Calculated properties

Task: estimate the Boltzmann equation in r2SCAN+rVV10 result for AsScSe3 (Pnma, No. 62) (temperature: 300).
Answer: isotropic average of the lattice thermal conductivity tensor at 300 K (Boltzmann transport, r2SCAN meta-GGA) 3.96 W/mK, vdW-corrected r2SCAN phonon thermal conductivity κph in the direction of poorest heat conduction at 300 K 1.59 W/mK, maximum-to-minimum directional phonon thermal conductivity ratio at 300 K from vdW-corrected r²SCAN 4.9, average frequency-normalised phonon broadening at 300 K from r2SCAN including dispersion interactions 1.5 % and coherence fraction κC/(κP + κC) at 300 K from r2SCAN BTE calculations 3.82 %